Simulation summary

| Compound | System | Method | Remark | Photoluminescence linewidth at 300 K for recombination of a valence-band hole with the defect in charge state -1 [eV] |
|---|---|---|---|---|
| pyrite-type ruthenium diselenide | N atom occupying a Se lattice site | r2SCAN with HSE06 band edges | further charges may be stable | 0.29 |